HZO [#7], hydrogen–titanium defect pair (H$_\text{i}$–Ti$_\text{Hf}$), an ordered alloy by DFT (r2SCAN) -> metastable (-/0) defect level above the top of the valence band 3.44 eV, metastable (2-/-) defect level above the top of the valence band 3.43 eV
baddeleyite-type hafnium dioxide, tantalum–sulfur defect pair (Ta$_\text{Hf}$–S$_\text{O}$) by DFT (r2SCAN) (remark: a level of S_O–Ta_Hf may be missing) -> metastable (3+/4+) defect level above the top of the valence band 0.05 eV, metastable (2+/3+) defect level above the top of the valence band 1.30 eV, metastable (+/2+) defect level above the top of the valence band 0.60 eV